- tetragonal ZrTa2N (P4/nmm): PET-OMat-S (machine-learned potential) unit cell volume 124.1 Å³, number of atoms in the cell 8
- orthorhombic ordered Ga0.25Al0.75P0.75Sb0.25 (Pmm2): SG4 cell volume V (8 atoms) 177.3 Å³
- trigonal InGa2P2As (P3m1): rev-vdW-DF2 cell volume (6 atoms) 141.8 Å³
- CrPd6In (P4/mmm): PBEsol volume of the unit cell (Z = 1) 119.1 Å³, volume per atom 14.89 Å³
- rhombohedral GaRh3O6 (R3): r2SCAN unit cell volume (hexagonal axes, Z = 3) 311.4 Å³, volume per atom 10.38 Å³
- Pd4Zn3 (R-3): r2SCAN cell volume (hexagonal axes) 593.5 Å³, number of formula units Z 6
- cubic ordered Cd0.25Zn0.75Te (P-43m): PBE volume of the unit cell 250.7 Å³, number of atoms in the cell 8
- trigonal MgSiN2 (P3m1): PBEsol unit-cell volume 43.47 Å³, number of formula units Z 1
- MgTe (Fm-3m): PBEsol+D3(BJ) unit cell volume 200.3 Å³, number of atoms in the cell 8
- WRu2 (P63/mmc): LDA cell volume V 82.91 Å³, number of atoms in the cell 6
- rhombohedral BaTa2V2O11 (R-3m): HSE06 cell volume (hexagonal axes) 754.6 Å³, number of atoms in the cell 48
- trigonal Ti3Mo3C2N4 (P-3m1): PBEsol unit-cell volume 119.4 Å³, number of formula units Z 1
- Cs2AgInCl6 double perovskite (Fm-3m): PBE volume of the unit cell 1207 Å³, number of atoms in the cell 40
- tetragonal GeSi5 (I-4m2): PBE unit cell volume (Z = 2) 252.2 Å³
- tetragonal ordered Rb0.5K0.5SrBi (P4mm): PET-OMat-S (machine-learned potential) volume of the conventional unit cell (6 atoms) 288.5 Å³
- rhombohedral LaZrN2 (R-3m): r²SCAN+rVV10 volume of the conventional unit cell (hexagonal axes, 12 atoms) 174.1 Å³, volume per atom 14.51 Å³
- tetragonal TiV5B8 (P-4m2): r2SCAN unit cell volume (14 atoms) 120.1 Å³
- monoclinic ordered In0.4Ga0.6P (Cm): PBE volume of the unit cell (20 atoms) 458.6 Å³, volume per atom 22.93 Å³
- monoclinic K2CAs2 (C2/m): PBEsol volume of the unit cell (Z = 2) 303.6 Å³
- rhombohedral InBPSb (R3m): r2SCAN conventional cell volume (hexagonal axes) 263.1 Å³, number of formula units Z 3, volume per atom 21.92 Å³
- hexagonal CsZnP (P-6m2): r2SCAN unit-cell volume 84.73 Å³, number of atoms in the cell 3
- tetragonal Y2IrPd3Ga4 (P-4m2): r2SCAN unit-cell volume 181.4 Å³, number of formula units Z 1
- cubic Ca3ZnO (Pm-3m): r2SCAN unit cell volume 110.8 Å³, number of formula units Z 1, volume per atom 22.16 Å³
- hexagonal Y3NiZn2Al3 (P-62m): vdW-DF3-opt1 unit-cell volume (9 atoms) 170.9 Å³, volume per atom 18.98 Å³